{"compound": "In2Zn2SrBa", "space_group": "Cm", "method": "HSE06", "cell volume [Å³]": 344.9, "number of formula units Z": 2, "volume per atom [Å³]": 28.74}
{"compound": "Tl3Ag3P2", "space_group": "R-3m", "method": "r2SCAN+rVV10", "unit cell volume (hexagonal axes) [Å³]": 569.8, "number of formula units Z": 3}
{"compound": "Tl4K", "space_group": "I4/mmm", "method": "r2SCAN", "volume of the unit cell (Z = 2) [Å³]": 347.7, "volume per atom [Å³]": 34.77}
{"compound": "WHf2N3", "space_group": "I4/mmm", "method": "r2SCAN", "cell volume (Z = 2) [Å³]": 134.1}
{"compound": "SnAlGe2C3N", "space_group": "Pm", "method": "HSE06", "unit-cell volume [Å³]": 100.6, "number of formula units Z": 1}
{"compound": "Pb4CdS3Se2", "space_group": "I4mm", "method": "LDA", "cell volume V (20 atoms) [Å³]": 491.5}
{"compound": "filled skutterudite CeFe4P12", "space_group": "Im-3", "method": "HSEsol", "volume of the conventional unit cell [Å³]": 450.5, "number of formula units Z": 2, "volume per atom [Å³]": 13.25}
{"compound": "IrMo3", "space_group": "Pm-3n", "method": "r2SCAN", "unit cell volume (Z = 2) [Å³]": 123.1}
{"compound": "TlHSe", "space_group": "I4mm", "method": "LDA", "unit-cell volume (Z = 2) [Å³]": 135.3, "volume per atom [Å³]": 22.55}
{"compound": "SnIn6Sr2", "space_group": "P-3m1", "method": "r2SCAN", "volume of the unit cell (Z = 1) [Å³]": 258.4}
{"compound": "SbNbBi2F2", "space_group": "P-6m2", "method": "LDA", "unit-cell volume [Å³]": 118.7, "number of formula units Z": 1}
{"compound": "IrRu", "space_group": "P-6m2", "method": "PBE", "unit cell volume [Å³]": 28.27, "number of atoms in the cell": 2}
{"compound": "SnAgZr6", "space_group": "Pm-3", "method": "AM05", "unit cell volume (Z = 1) [Å³]": 168.7}
{"compound": "RaAgO2", "space_group": "P4/mmm", "method": "r2SCAN+rVV10", "volume of the unit cell [Å³]": 70.24, "number of atoms in the cell": 4, "volume per atom [Å³]": 17.56}
{"compound": "In2Si2O7", "space_group": "C2/m", "method": "r2SCAN", "unit-cell volume (22 atoms) [Å³]": 263.8}
{"compound": "NbCsO3", "space_group": "R3m", "method": "WC", "cell volume (hexagonal axes) [Å³]": 223.0, "number of formula units Z": 3}
{"compound": "YSc5N6", "space_group": "C2/m", "method": "r2SCAN", "unit cell volume (Z = 2) [Å³]": 288.6}
{"compound": "AlSc2N3", "space_group": "Imm2", "method": "r2SCAN", "conventional cell volume [Å³]": 1736, "number of formula units Z": 26}
{"compound": "Y2Mn2Ga2B", "space_group": "C2/m", "method": "HSE06", "volume of the conventional unit cell [Å³]": 233.1, "number of atoms in the cell": 14}
{"compound": "CsRbSrSn2S4", "space_group": "Cm", "method": "PET-OMAD-S (machine-learned potential)", "cell volume V [Å³]": 545.2, "number of formula units Z": 2, "volume per atom [Å³]": 30.29}
{"compound": "TmAu", "space_group": "Pm-3m", "method": "PBE+D3+U", "unit cell volume (Z = 1) [Å³]": 45.45}
{"compound": "Ge3Si", "space_group": "C2/m", "method": "LDA", "unit-cell volume [Å³]": 343.6, "number of formula units Z": 4, "volume per atom [Å³]": 21.48}
{"compound": "HfBeB", "space_group": "P63/mmc", "method": "r2SCAN", "conventional cell volume [Å³]": 67.38, "number of atoms in the cell": 6, "volume per atom [Å³]": 11.23}
{"compound": "Fe3C2Ge", "space_group": "P6_3/mmc", "method": "PBEsol", "volume of the unit cell [Å³]": 115.2, "number of atoms in the cell": 12}